DFT results

## Nb5CN4 (space group R-3m)
r2SCAN results
density of states within about 0.2 eV of the Fermi level: 0.399 states/eV per atom

## strontium rhenium hydride (Sr3ReH7) (space group P6_3/mmc)
r2SCAN results
mean Bader basin volume (Sr): 20.1 Å³
mean Bader basin volume (Re): 19.4 Å³
mean Bader basin volume (H): 12.2 Å³